Simulation summary

- HfZr4Ge4 (space group P41212): r2SCAN DOS at EF with SOC 0.60 per eV per atom
- wurtzite CdS (space group P63mc), substitutional Y impurity at the Cd site (Y_Cd), at the chemical potential limit most favorable to the defect: r2SCAN+rVV10 with HSE06 band edges (remark: further charges may be stable) formation energy (charge +1, Fermi level at VBM) -0.86 eV, formation energy (charge 0, Fermi level at VBM) 1.34 eV
- Pd4Ni, (001)-oriented slab, ~9 Å thick ({100} of the parent cubic lattice), outermost Pd replaced by Au: PBEsol+DMFT largest long-lived d-shell local moment in the paramagnetic state 0.781 μ_B, maximum equal-time d-shell moment 1.045 μ_B
- ZnTiF6 (space group R-3), conduction-band electrons: HSE06 with spin–orbit coupling (remark: The electrons are so heavy that they may hop rather than move in bands, which the calculation assumes) thermopower S with 1e+18 carriers/cm³ at 300 K -845 μV/K, thermopower S with 1e+19 carriers/cm³ at 300 K -646 μV/K, thermopower S with 1e+20 carriers/cm³ at 300 K -448 μV/K, thermopower S with 1e+21 carriers/cm³ at 300 K -250 μV/K
- tetragonal Nb4O5(100)/orthorhombic scandium(III) telluride (001): r2SCAN+rVV10 with HSE06 band edges (remark: this method failed a lab check: a barrier's change between two metals on one substrate) Schottky barrier height for electrons 0.09 eV, Schottky barrier height for holes 0.24 eV
- Sn2GeSe3 (space group Immm): r2SCAN+rVV10 elastic constant C11 106 GPa, elastic constant C12 10.0 GPa, elastic constant C13 59.6 GPa, elastic constant C22 153 GPa, elastic constant C23 10.7 GPa, elastic constant C33 105 GPa
- Fm-3m Rb2Se(111) on Fd-3m Si(111), fit 2: r2SCAN+rVV10 shortest interfacial contact distance 2.34 Å
- Sr2ErPaS6 (space group P21/c): r2SCAN+rVV10 electron DOS effective mass 22 m₀, Nc at 300 K 2.7e+21 cm⁻³, gap to the next-higher conduction band 0.00 eV, effective mass of holes 2.8 m₀, hole density-of-states effective mass 5.1 m₀, effective valence band density of states (300 K) 2.9e+20 cm⁻³
- Ba4SrCa8(0001) (space group R-3m), outermost layer Ba, subsurface Ca and Ca: r2SCAN Ba surface-atom displacement along the outward normal, referenced to the slab center 0.13 Å
- KUNb6Cl18 (space group R3): r2SCAN+U opposite-spin valence band edge below the VBM 0.27 eV, energy of the other spin channel's band edge above the conduction band minimum 0.00 eV
- TaRhIr2 (space group P4/mmm): r2SCAN nearest-neighbour bond length d(Rh–Ir) 2.75 Å, nearest-neighbour bond length d(Ta–Ir) 2.75 Å
- HfZrS2Te2, atomically thin sheet, uniaxial strain εyy = +1%, y in-plane and ⊥ shortest lattice vector: PBEsol softest optical mode frequency at q = 0 (negative if unstable) 61.33 cm-1
- LuNiGe (space group Pnma): r2SCAN free-carrier plasma energy without interband screening 3.81 eV, smallest eigenvalue of the unscreened plasma frequency tensor 3.29 eV, lowest plasmon energy ħω_pl 16.59 eV, solar-weighted absorptance of an optically thick sample 50 %, visible light transmission (VLT) through a 10 nm film 30 %, energy width ΔE of the hyperbolic window 0.00 eV
- Cs2AgAt5 (space group Fmmm): r2SCAN+rVV10 convex hull distance ΔE_hull 44 meV atom⁻¹, ρ 6.05 g/cc, formation energy per atom including spin-orbit coupling -0.737 eV per atom
- Ti3CrCo2 (space group Cmmm): r2SCAN density of states at the Fermi energy 0.77 per eV per atom
- WRu5Ga4 (space group P4/mmm): r2SCAN DOS at EF with SOC 0.77 per eV per atom